- ordered Hf1.5Zr0.5WN3 (R3, rhombohedral): DFT-PBEsol unit cell volume (hexagonal axes, 36 atoms) 400.6 Å³
- MnSrN2 (P21/c, monoclinic): DFT (r2SCAN) unit cell volume 230.7 Å³, number of formula units Z 4
- Ba2C12HF (P-6m2, hexagonal): DFT (r2SCAN) unit cell volume (Z = 1) 182.6 Å³, volume per atom 11.41 Å³
- YLaMg4 (F-43m, cubic): MS-PBEl unit cell volume 660.7 Å³, number of formula units Z 4
- InPTe (C2/m, monoclinic): r²SCAN+D3(BJ) unit cell volume 344.6 Å³, number of atoms in the cell 12
- ScYCS (R3m, rhombohedral): DFT-PBEsol unit cell volume (hexagonal axes) 198.5 Å³, number of formula units Z 3
- Zn2Ca (Fd-3m, cubic): PET-MAD-S 1.6 (machine-learned potential) unit cell volume (24 atoms) 473.6 Å³
- In2Al2PAs3 (Cmmm): DFT (r2SCAN) unit cell volume 324.2 Å³, number of formula units Z 2